Computed values

Q: What does DFT-PBEsol give for TiMnCo4Sn2 (P4/nmm)?
A: The cell volume is 211.5 Å³ and the number of formula units Z is 2.